DFT results

## IrRu₄Ag (P3m1)
DFT (PBEsol) results
density of states within about 0.2 eV of the Fermi level: 0.865 states/eV per atom
shear modulus (Hill average): 128.9 GPa
Young's modulus (Hill average): 335.8 GPa
elastic constant C11: 554.5 GPa
elastic constant C12: 183.3 GPa
elastic constant C13: 153.9 GPa